Task: estimate the r²SCAN result for orthorhombic NiRhPd in Pmm2.
Answer: worst-axis resistivity scaling figure of merit ρ_0 × λ 10.9 ×10⁻¹⁶ Ω m² and current spin polarisation P 10 %

Q: What does r²SCAN give for PaCuGeO in P4/nmm?
A: The worst-axis resistivity scaling figure of merit ρ_0 × λ is 136 ×10⁻¹⁶ Ω m².

Q: What does r²SCAN give for hexagonal ZrCr3Ge2 in P6_3/mmc?
A: The worst-axis resistivity scaling figure of merit ρ_0 × λ is 39.3 ×10⁻¹⁶ Ω m² and the current spin polarisation P is -99 %.

Task: estimate the r²SCAN result for tetragonal MgNi2Al3 in P4/mmm.
Answer: worst-axis resistivity scaling figure of merit ρ_0 × λ 15.8 ×10⁻¹⁶ Ω m²

Q: What does r²SCAN give for tetragonal Hf3Fe2Au in P4/mmm?
A: The worst-axis resistivity scaling figure of merit ρ_0 × λ is 81.0 ×10⁻¹⁶ Ω m².

Task: estimate the r²SCAN result for Ca3Rh2Zn9 in Immm.
Answer: worst-axis resistivity scaling figure of merit ρ_0 × λ 29.3 ×10⁻¹⁶ Ω m²

Task: estimate the r²SCAN result for rhombohedral AgZn6Ga in R-3.
Answer: worst-axis resistivity scaling figure of merit ρ_0 × λ 12.5 ×10⁻¹⁶ Ω m²

Task: estimate the r²SCAN result for tetragonal Y2InSi2 in P4/mbm.
Answer: worst-axis resistivity scaling figure of merit ρ_0 × λ 23.8 ×10⁻¹⁶ Ω m²

Task: estimate the r²SCAN result for rhombohedral BaPd2Zn in R-3m.
Answer: worst-axis resistivity scaling figure of merit ρ_0 × λ 31.2 ×10⁻¹⁶ Ω m²

Q: What does r²SCAN give for rhombohedral Ag6TaF12 in R-3?
A: The worst-axis resistivity scaling figure of merit ρ_0 × λ is 444 ×10⁻¹⁶ Ω m² and the current spin polarisation P is -97 %.

Task: estimate the r²SCAN result for Ba7Au4O in C2/m.
Answer: worst-axis resistivity scaling figure of merit ρ_0 × λ 43.0 ×10⁻¹⁶ Ω m²

Q: What does r²SCAN give for tetragonal TiIrPt2 in P4/mmm?
A: The worst-axis resistivity scaling figure of merit ρ_0 × λ is 12.7 ×10⁻¹⁶ Ω m².

Task: estimate the r²SCAN result for ScNiPdAu in I-4m2.
Answer: worst-axis resistivity scaling figure of merit ρ_0 × λ 21.9 ×10⁻¹⁶ Ω m²

Q: What does r²SCAN give for tetragonal LaNiC in P4_2/mmc?
A: The worst-axis resistivity scaling figure of merit ρ_0 × λ is 90.5 ×10⁻¹⁶ Ω m².

Q: What does r²SCAN give for SrAu3Ge3 in P21/m?
A: The worst-axis resistivity scaling figure of merit ρ_0 × λ is 47.2 ×10⁻¹⁶ Ω m².

Q: What does r²SCAN give for rhombohedral LaSc2Cu2Ga2 in R-3m?
A: The worst-axis resistivity scaling figure of merit ρ_0 × λ is 37.8 ×10⁻¹⁶ Ω m².

Q: What does r²SCAN give for orthorhombic Hf4AuAl3 in Pmm2?
A: The worst-axis resistivity scaling figure of merit ρ_0 × λ is 33.8 ×10⁻¹⁶ Ω m².

Task: estimate the r²SCAN result for In12Ga7Sn in R-3.
Answer: worst-axis resistivity scaling figure of merit ρ_0 × λ 12.9 ×10⁻¹⁶ Ω m²

Task: estimate the r²SCAN result for tetragonal Ba2AgZn4Ge3 in P-4m2.
Answer: worst-axis resistivity scaling figure of merit ρ_0 × λ 41.4 ×10⁻¹⁶ Ω m²

Task: estimate the r²SCAN result for triclinic V3MoAl in P-1.
Answer: worst-axis resistivity scaling figure of merit ρ_0 × λ 25.1 ×10⁻¹⁶ Ω m²

Q: What does r²SCAN give for tetragonal Sc2Rh5B2P in P4/mbm?
A: The worst-axis resistivity scaling figure of merit ρ_0 × λ is 61.8 ×10⁻¹⁶ Ω m².

Q: What does r²SCAN give for tetragonal La2AuGa10 in I4/mmm?
A: The worst-axis resistivity scaling figure of merit ρ_0 × λ is 86.9 ×10⁻¹⁶ Ω m².

Task: estimate the r²SCAN result for AgGa3Al2 in C2/m.
Answer: worst-axis resistivity scaling figure of merit ρ_0 × λ 12.0 ×10⁻¹⁶ Ω m²

Task: estimate the r²SCAN result for tetragonal La5SnGe2 in I4/mcm.
Answer: worst-axis resistivity scaling figure of merit ρ_0 × λ 54.8 ×10⁻¹⁶ Ω m² and current spin polarisation P 33 %